Simulation summary

non-crystalline C89Si11 (3.146 g/cc) by r2SCAN+rVV10 (remark: a learned potential made the glass; this method failed its lab check; its conductivities tend to be low) => Allen-Feldman thermal conductivity at 600 K 2.46 W/m-K
YCrTaO6 (P-31c, #163) by r2SCAN+U => m* of holes parallel to the (001) plane 9.3 mₑ, c-axis hole mass m_h,c 8.9 mₑ
RbICl6 (C2/c, #15) by r2SCAN+rVV10 => electron band mass 2.10 mₑ
BaPdO3 (P6322, #182) by r²SCAN => wavenumber of the lowest-lying optical phonon at the Brillouin zone centre (negative if imaginary) -60.44 1/cm, mean clamped-ion dielectric constant 4.873, long-wavelength refractive index n_∞ averaged over polarisation directions 2.208, linear birefringence (e-ray index minus o-ray index) 0.640
Hf3Au4Si2 (P-62m, #189) by r²SCAN => Fermi-level DOS including spin-orbit effects 0.32 per eV per atom
AgCr2Te4(110) surface (Fd-3m, #227), terminated by half a plane of Cr over Te by r2SCAN+rVV10 => surface formation energy 0.8 J m-2
CuTaWO6 (P-421m, #113) by r2SCANh => net magnetization 0.0 μ_B/atom
KAuNpS3 (Cmcm, #63) by r2SCAN+rVV10 => m_h* along a 2.4 mₑ, c-axis hole mass m_h,c 2.4 mₑ
WPd3Cu2 (P4/mmm, #123), +2% equibiaxial strain in (001), other strain components zero by r²SCAN (remark: doubtful) => strain energy 14.19 meV/atom
Sr2MgAg3As4 (P-4m2, #115) by r²SCAN => Drude plasma frequency 4.12 eV, √⟨v_F²⟩ 10.5 ×10⁵ m/s, λ × ρ_0 31.6 ×10⁻¹⁶ Ω m², plasma frequency along the direction where it is lowest 0.39 eV, Drude plasma energy (maximum over directions) 5.04 eV, resistivity–mean free path product along the best axis 21.1 ×10⁻¹⁶ Ω m²
terbium disulfide (TbS2) (P4/nmm, #129), (111) facet by r2SCAN+rVV10 => electron work function 3.8 eV
Mg4CoCu3 (P4/mmm, #123) by PBEsol+SOC => net magnetization 0.1 μ_B/atom
P4/nmm LaCuOSe(100)/F-43m ZnSe(110), lattice match 2 by r2SCAN+rVV10 => interfacial work of separation 0.496 J m-2, shortest distance across the interface 2.49 Å, interface dipole -1.13 eV
ScHfGa2 (P4/mmm, #123) by r²SCAN => mean atoms-in-molecules (AIM) basin volume for Sc 12.4 Å3, mean atoms-in-molecules (AIM) basin volume for Hf 16.5 Å3, mean atoms-in-molecules (AIM) basin volume for Ga 22.1 Å3
Ba2Pt2In3Sn (Cm, #8) by r²SCAN (remark: metallic, and in good metals electrons carry most of the heat) => Pugh's ratio B/G 2.19, longitudinal wave velocity 3.18 km s⁻¹, transverse sound velocity 1.69 km s⁻¹, v_m 1.89 km s⁻¹, θ_Debye 187 K, minimum lattice thermal conductivity 0.40 W/m-K
TiZn16 (Cmcm, #63) by r²SCAN => unscreened plasma energy of the conduction electrons 3.74 eV, smallest principal value of unscreened ħω_p 3.24 eV, energy of the lowest-lying plasmon 13.04 eV, plasmonic FOM (−Re ε/Im ε) at 633 nm 0.19, solar energy absorption of an opaque layer 30 %, visible light transmittance of a 10 nm film 9 %
Bi4MnS7 (C2/m) by r2SCAN+rVV10 => distance to the convex hull 5 meV/atom, cohesive energy (E_coh) 3.49 eV/atom, calculated density 6.38 g/cm^3, ΔH_f (incl. SOC) -0.451 eV/atom
alpha-SnS (Pnma) by HSE => theoretical bandgap energy 1.2 eV; vs experimental value: band gap = 1.09 eV (orthorhombic, 300 K)
YSeS (P21/c, #14) by r²SCAN => shear modulus μ 43.1 GPa, elastic modulus 109 GPa, Poisson coefficient 0.27, calculated density 5.12 g/cm^3, bulk modulus (K) 76.7 GPa, universal anisotropy factor A_U 0.34
Ti2IrGa3 (R-3m, #166) by PET-OMat-S (machine-learned potential) => formation energy -0.5 eV/atom
GaNbO4 (I-4), holes by r2SCAN with spin–orbit coupling (remark: The holes are so heavy that they may hop rather than move in bands, which the calculation assumes) => 600 K Seebeck coefficient when doped to 1e+18 carriers per cubic centimeter 887 μV/K, 600 K Seebeck coefficient when doped to 1e+19 carriers per cubic centimeter 688 μV/K, 600 K Seebeck coefficient when doped to 1e+20 carriers per cubic centimeter 490 μV/K, 600 K Seebeck coefficient when doped to 1e+21 carriers per cubic centimeter 290 μV/K
Rb2BaPu2O7 (I4/mmm) by r2SCAN+U => theoretical minimum direct energy gap 1.62 eV, theoretical band gap with SOC 1.55 eV
Pnma ThS2(001) on R-3c Ga2O3(0001) by r2SCAN+rVV10 with HSE06 band edges => barrier height for holes going from ThS2 to Ga2O3 2.87 eV, barrier height for electrons going from Ga2O3 to ThS2 -0.112 eV
BaScAgS2Se (Cmcm, #63) by r²SCAN => formation energy -1.7 eV/atom